First-principles data

| Crystal | Symmetry | System | Method | Remark | Formation energy [eV] |
|---|---|---|---|---|---|
| ZrHfN2O | I4mm | neutral Vac_O defect, 25 atoms per supercell, pure elements as reference | DFT-r2SCAN | doubtful | 6.6 |
| Mg4RhPd2Ag intermetallic | R-3m | neutral Vac_Ag defect, 32 atoms per supercell, pure elements as reference | DFT-HSE06 | doubtful: it includes the strain energy of another functional's geometry | 0.5 |
| GdFe2 | Fd-3m | neutral C interstitial, 24-atom cell, Fe-rich | DFT-r2SCAN | doubtful: it includes the strain energy of another functional's geometry | 0.5 |
| Ba8RhPtAg2 intermetallic | P2/m | neutral Rh_i defect, 24 atoms per supercell, pure elements as reference | r2SCAN+SOC | doubtful: it includes the strain energy of another functional's geometry | 0.3 |
| RuIr3O8 (ruthenium iridium oxide) | R-3 | neutral Ru_Ir defect, 24 atoms per supercell, pure elements as reference | DFT-PBEsol | - | -0.8 |
| MgHgSe2 (magnesium mercury selenide) | R3m | neutral Vac_Hg defect, mercury-rich environment | r2SCAN+rVV10 | - | 2.2 |
| Ti6TaAlC4 | P-6m2 | neutral C vacancy (site 2 of 2), 48-atom cell, from the pure elements | vdW-DF-C09 | doubtful: it includes the strain energy of another functional's geometry | 2.4 |
| parkerite-type Bi2Rh3Se2 | - | neutral Vac_Rh defect, 4g (0, 0.24, 0), rhodium-rich growth | DFT-r2SCAN | - | 0.7 |
| VAu6Cu intermetallic | Pmmm | neutral antisite vanadium on the copper sublattice, 32 atoms per supercell, pure elements as reference | DFT-r2SCAN | - | 0.2 |
| Ca2Pt7GaSi3 (calcium platinum gallium silicide) | I-4m2 | neutral Vac_Si defect (5-fold site), 26 atoms per supercell, pure elements as reference | r2SCAN+D3(BJ)-ATM+SOC | doubtful: it includes the strain energy of another functional's geometry | 3.3 |
| NbVI6 (niobium vanadium iodide) | P-31m | neutral Li_i defect, 24 atoms per supercell, pure elements as reference | r2SCAN+D3(BJ)-ATM | doubtful: the run may have ended in a false, metastable or unconverged electronic or spin state | -1.6 |
| Ge4TeSe3 | R3m | neutral Vac_Se defect, selenium-rich environment | r2SCAN+rVV10 | - | 1.9 |